Calculated properties

vdW-DF-cx predicts that hexagonal vanadium disilicide has a unit cell volume (9 atoms) of 114.5 Å³ and a volume per atom of 12.72 Å³. PBEsol gives Cd4ZnSe4S (space group I-4) a unit-cell volume of 525.4 Å³, a number of atoms in the cell of 20 and a volume per atom of 26.27 Å³. r2SCAN gives Ta2HfC3 (space group Immm) a unit-cell volume of 138.0 Å³ and a number of atoms in the cell of 12. r2SCAN predicts that NaLaO2 (space group Pmmn) has a unit-cell volume of 128.6 Å³ and a number of atoms in the cell of 8. r2SCAN gives In3Pt2 (space group P-3m1) a conventional cell volume (Z = 1) of 100.5 Å³. HSE06 gives GaCaP (space group P4/nmm) a volume of the unit cell (6 atoms) of 141.9 Å³ and a volume per atom of 23.65 Å³. HSE06 gives double perovskite barium yttrium niobate a unit cell volume (40 atoms) of 600.0 Å³ and a volume per atom of 15.00 Å³. r2SCAN+U predicts that Mn2Tl2OF5 (space group I4mm) has a volume of the conventional unit cell (Z = 2) of 286.8 Å³.